[HSE06+SOC] TaAg3Ca2O6 in C2/m, free holes: max. power factor/τ (T = 300 K) = 43 ×10¹⁰ W/(m K² s), max. power factor/τ (T = 600 K) = 65 ×10¹⁰ W/(m K² s), max. power factor/τ (T = 900 K) = 73 ×10¹⁰ W/(m K² s)
[r²SCAN] NbAlMg2O6 in R3: formation enthalpy = -3.04 eV per atom
[r²SCAN+SOC] Zn2BaSb2 in Pnma (remark: The undoped crystal's own electrons and holes change the coefficient by 10 μV/K or more up to 10¹⁹ per cm³ at 300 K, up to 10²⁰ at 600 K and up to 10²⁰ at 900 K, and the second set's often at heavier doping and lower temperature too. Those values, of which some even have their sign reversed, hang on the overlap, and on giving electrons and holes the same relaxation time. r2SCAN can close a real gap. HSE06 gives these bands a gap of 0.05 eV): intrinsic Scc(300 K) = 12 μV K⁻¹, intrinsic Scc(600 K) = 25 μV K⁻¹, intrinsic Scc(900 K) = 38 μV K⁻¹
[r²SCAN+rVV10] amorphous Al₀.₆₃Hf₀.₁₆Zr₀.₁₆Si₀.₀₅O₁.₆₉ (remark: a learned potential made the glass): specific heat capacity in the harmonic approximation at 100 K = 0.170 J/(g K), specific heat capacity in the harmonic approximation at 150 K = 0.282 J/(g K), specific heat capacity in the harmonic approximation at 200 K = 0.379 J/(g K), specific heat capacity in the harmonic approximation at 250 K = 0.456 J/(g K), specific heat capacity in the harmonic approximation at 300 K = 0.516 J/(g K), specific heat capacity in the harmonic approximation at 400 K = 0.597 J/(g K)
[HSE06+SOC] Rb2UO2Cl4·2H2O in P-1, electron transport (remark: The electrons are so heavy that they may hop rather than move in bands, which the calculation assumes): thermopower at 300 K for a doping level of 1e+18 cm⁻³ = -754 μV K⁻¹, thermopower at 300 K for a doping level of 1e+19 cm⁻³ = -555 μV K⁻¹, thermopower at 300 K for a doping level of 1e+20 cm⁻³ = -356 μV K⁻¹, thermopower at 300 K for a doping level of 1e+21 cm⁻³ = -145 μV K⁻¹
[r²SCAN] Cs2NbVS5 in Cm, (001) surface: E_surf = 0.14 J/m2
[r²SCAN+rVV10 shifted to the HSE06 gap] Ba2PuS6 in P42/nmc: ordinary-ray index of refraction at a wavelength of 589 nm = 2.85, real part of the refractive index for E ∥ c at 589 nm = 2.89
[PET-OMAD-S (machine-learned potential)] Al2B3N4P in Imm2 (remark: without LO-TO splitting): highest phonon wavenumber at q = 0 (without LO–TO splitting) = 992 cm^-1
[r²SCAN] Rh7Tm4Ge6 in Im-3m: shear modulus G = 89.5 GPa, Young's modulus = 225 GPa, Poisson's ratio = 0.26, mass density = 10.7 g cm⁻³, bulk modulus of elasticity = 154 GPa, A^U = 0.06
[r²SCAN] NdMg2Pt in Cmcm: −ΔE for reaction with Mg(s) = 0.03 eV per Mg atom, first-step mass gain due to Mg uptake = 25.1 %
[r²SCAN shifted to the HSE06 gap+SOC] BiCa4PO in I4mm: long-wavelength index of refraction = 2.73, electronic contribution to the dielectric constant = 7.44, RI at 589 nm = 3.16, long-wavelength birefringence = 0.072, birefringence at 589 nm = 0.140, threshold energy for direct absorption of 1 per micrometer = 1.50 eV
[r²SCAN with HSE06 band edges] RbZn2BO3Cl2 in R32, vacant Rb site: zero-phonon transition energy for electron capture by the q = 0 defect = 4.32 eV, Franck–Condon shift for electron capture at charge 0 = 1.62 eV, average vibrational quantum for electron capture by a centre of charge 0 = 54 meV, classical barrier for nonradiative electron capture in the 0 charge state = 1.13 eV, luminescence band maximum for radiative capture of an electron by the defect with charge 0 = 2.70 eV, emission bandwidth at 300 K for electron capture by a center of charge 0 = 0.79 eV
[r²SCAN] Y2Pt2Sn in Cmmm: reflection dip wavelength λ_dip = 660 nm, minimum reflectance of the dip = 45 %
[PBEsol] Fe3Ce4B6 in R-3m: density of states within about 0.4 eV of the Fermi energy = 1.195 states/eV per atom, spin polarisation near the Fermi level = -1.76 %, maximum local spin moment = 2.466 μB
[r²SCAN] Heusler SnNi2Sc in Fm-3m, (1 1 0) surface, no spin: E_surf = 1.37 J/m2
[r²SCAN+U] ReCoO4 in Cmmm: EFG Vzz (Co) = 9.30 ×10²¹ V/m², quadrupole asymmetry parameter for cobalt = 0.77, absolute value of the nuclear quadrupole coupling constant of cobalt = 94.4 MHz, highest zero-field quadrupole resonance frequency of the Co nuclei = 19.0 MHz, EFG Vzz (Re) = -31.4 ×10²¹ V/m², quadrupole asymmetry parameter for rhenium = 0.65